First-principles data

W2MoPt (space group P4/mmm) was studied in DFT-PBEsol, where its volume of the unit cell equals 61.18 Å³, its number of atoms in the cell equals 4 and its volume per atom equals 15.30 Å³.

Within DFT-r2SCAN, rhombohedral yttrium aluminum nitride Y3AlN4 (space group #166) is found to have a volume of the unit cell (hexagonal axes, 24 atoms) of 313.2 Å³ and a volume per atom of 13.05 Å³.

triclinic Ba3As2P4N8O6 (space group #2) was studied in DFT-r2SCAN, where its volume of the unit cell equals 315.6 Å³ and its number of atoms in the cell equals 23.

Within DFT-HSE06, γ-CuTi-type TiAg is found to have a volume of the unit cell (4 atoms) of 69.16 Å³ and a volume per atom of 17.29 Å³.